DFT results

tetragonal W5Cu (No. 123) by HSE06 -> V/N 15.2 A^3/atom
beta′-Gd2Mo3O12 by HSE06 -> theoretical band-gap energy 5.10 eV
tetragonal Ag12ZnAl3 (No. 123) by r2SCAN -> imaginary dielectric function ε_2 (interband only) at 0.5 eV 87, imaginary dielectric function ε_2 (interband only) at 0.75 eV 29, imaginary dielectric function ε_2 (interband only) at 1 eV 10, imaginary dielectric function ε_2 (interband only) at 1.25 eV 5.7, imaginary dielectric function ε_2 (interband only) at 1.5 eV 5.1, imaginary dielectric function ε_2 (interband only) at 2 eV 9.4
tetragonal Rb5ZnGeBr3 (No. 129) by r2SCAN -> theoretical density 2.97 g/cc, signed distance to the hull of all other phases (positive above) 322 meV/atom, cohesion energy 2.25 eV/atom, electronic density of states at the Fermi level N(E_F) 0.24 per eV per atom